Calculated properties

LAK run on trigonal ZrCu2P2 [P-3m1, trigonal] finished: unit cell volume = 79.75 Å³, number of atoms in the cell = 5
r²SCAN run on Hf2GaSb3 [P-4m2] finished: cell volume V = 132.7 Å³, number of formula units Z = 1